When Al2W3Ti3C4 (space group #156) is calculated with GAM, the unit cell volume (Z = 1) is 142.9 Å³. When GeSi2N4 (space group P21/m) is calculated with GFN1-xTB (tight binding), the unit cell volume (Z = 2) is 165.7 Å³ and the volume per atom is 11.83 Å³. When Sn2Ba3N2 (space group #11) is calculated with r²SCAN+rVV10, the unit cell volume (Z = 2) is 400.3 Å³ and the volume per atom is 28.59 Å³. When Ag3Tb2CsSe5 (space group #63) is calculated with r²SCAN+rVV10, the unit cell volume (Z = 4) is 1144 Å³.